orthorhombic I3 La1 in Cmcm, orthorhombic
functional: r2SCAN+rVV10
r.m.s. amplitude of vibration of lanthanum parallel to the a axis at 298 K: 0.097 Å
rms vibrational amplitude of La in the b direction at 298 K: 0.140 Å
root-mean-square displacement of lanthanum along the c axis at 298 K: 0.116 Å
r.m.s. amplitude of vibration of iodine parallel to the a axis at 298 K: 0.125 Å
rms vibrational amplitude of I in the b direction at 298 K: 0.134 Å
root-mean-square displacement of iodine along the c axis at 298 K: 0.126 Å

BeO(10-10)/SiC(100) (F-43m) interface, coincidence cell 2
functional: r2SCAN+rVV10
shortest film–substrate distance: 1.69 Å

triclinic La6 O13 Zn4 in P1, triclinic
functional: r2SCAN+U
formation energy from the elements: -2.94 eV/atom

inverse spinel NiFe2O4 in Imma, orthorhombic
functional: r2SCAN meta-GGA
magnetic moment: 0.29 μB per atom
experimental value: NiFe2O4 (inverse spinel, Fd-3m): saturation moment per atom 0.329 μB (0 K)

Cu2ZnSnSe4(100)/BeSe(100) interface
functional: r2SCAN+rVV10
interface separation energy: 1.13 J/m2
shortest film–substrate distance: 2.15 Å
interfacial dipole shift: -1.11 eV

orthorhombic C4 Co1 Ti3 in Cmmm, orthorhombic
functional: r2SCAN meta-GGA
D_calc: 5.43 g/cm3
energy above the lowest-energy combination of other phases: 282 meV/atom
cohesive energy: 6.61 eV/atom
DOS(E_F): 0.27 per eV per atom

V2MnRh in P4/mmm
functional: r2SCAN meta-GGA
vanadium site moment: 1.69 μ_B
manganese site moment: -2.70 μ_B
rhodium site moment: -0.04 μ_B

rhombohedral ordered GeTe0.5Se0.5 in R3m, rhombohedral, Ga_Ge, site 3a at 0 0 0.17
functional: r2SCAN+rVV10 with HSE06 band edges
acceptor level (0/−) above E_v: 0.01 eV
acceptor level (0/−) below E_c: 0.44 eV

CeYCl5 in P21/m
functional: HSE06 hybrid DFT
theoretical band gap E_g: 0.96 eV

rhombohedral Al5 As4 Bi3 In2 in R3m, rhombohedral
functional: DFT (PBEsol)
remark: without LO-TO splitting
top zone-centre optical mode: 352 cm⁻¹

hexagonal Bi2 Nb3 S6 in P63/mcm, hexagonal
functional: HSE06 hybrid DFT
theoretical band gap E_g: 0.00 eV

tetragonal In1 Mn2 Rh3 in P4/mmm, tetragonal
functional: PET-OMat-S (machine-learned potential)
remark: without LO-TO splitting
top zone-centre optical mode: 258 cm⁻¹